compound  symmetry  theory  result
CsO6Sc2Ta  R-3, no. 148  r²SCAN  volume of the unit cell (hexagonal axes) 548.7 Å³; number of formula units Z 3
Pt2CuGa  Pmmm  PBEsol  volume of the unit cell 55.08 Å³; number of formula units Z 1